First-principles data

Crystal; Symmetry; Theory; Shortest Y–O distance [Å]; Shortest Y–In distance [Å]; Shortest Y–Sn distance [Å]
Y₄InSnO; Cmcm; r2SCAN; 2.31; 3.10; 3.25